Computed values

CrFe2Co (I-4m2) / MACE-MPA-0 (machine-learned potential) / unit-cell volume (8 atoms) 87.49 Å³ / volume per atom 10.94 Å³